DFT results

- OsCdSr₂O₆ (Fm-3m, cubic): SCAN (remark: another spin order may be lower) magnetic moment 2.0 μB/formula unit
- Np₄CdO₁₂ (C2/m, monoclinic): r²SCAN+U magnetic moment 0.00 μB/formula unit
- V₂YLaO₆ (P4/mmm, tetragonal): PBEsol+U (remark: not the ground state; doubtful) magnetic moment 2.21 μB/formula unit
- SnCd₂GeN₄ (Pmn2₁, orthorhombic): r²SCAN+rVV10 magnetic moment 0.00 μB/formula unit